Within r2SCAN meta-GGA, Ti4CSe5 (C2/m) is found to have a unit-cell volume of 369.0 Å³ and a number of formula units Z of 2. Within r2SCAN meta-GGA, B$_3$NPAs (P3m1) is found to have a volume of the unit cell (Z = 1) of 62.98 Å³. Zn$_2$Hg$_2$Se$_3$Te (Cm) was studied in BEEF-vdW, where its cell volume V equals 469.2 Å³, its number of formula units Z equals 2 and its volume per atom equals 29.33 Å³. Zn$_3$Ni$_{13}$Tm$_6$ (R$\bar{3}$m) was studied in r2SCAN meta-GGA, where its cell volume V (hexagonal axes) equals 989.3 Å³ and its number of formula units Z equals 3. Within r2SCAN+rVV10, PtSeO$_4$ (Cmcm) is found to have a unit cell volume of 281.9 Å³ and a number of atoms in the cell of 24. Al$_3$ScN$_4$ (Pm$\bar{3}$m) was studied in DFT (PBE), where its unit cell volume equals 75.11 Å³ and its number of atoms in the cell equals 8. VK$_2$I$_4$Br$_2$ (C2/m) was studied in r2SCAN+U+rVV10, where its unit cell volume (18 atoms) equals 627.1 Å³. MoCo2Al3 (P4/mmm) was studied in r2SCAN meta-GGA, where its conventional cell volume equals 75.08 Å³ and its number of formula units Z equals 1. Within Stillinger-Weber (force field), Cd4 S1 Se1 Te2 (#6) is found to have a unit cell volume of 239.4 Å³, a number of formula units Z of 1 and a volume per atom of 29.93 Å³. MoBiSbO$_6$ (Pca2$_1$) was studied in r2SCAN meta-GGA, where its volume of the conventional unit cell equals 504.0 Å³, its number of formula units Z equals 4 and its volume per atom equals 14.00 Å³. PtCo$_3$Fe$_2$ (Cmmm) was studied in EAM (force field), where its unit-cell volume (12 atoms) equals 137.2 Å³. GaAl$_2$PdSr$_2$ (P$\bar{6}$m2) was studied in MACE-MPA-0 (machine-learned potential), where its conventional cell volume equals 157.7 Å³ and its number of atoms in the cell equals 6.